DFT results

compound	space group	method	formation energy [eV/atom]
trigonal AlIn₂P₂As	P-3m1, trigonal	DFT (r2SCAN)	-0.17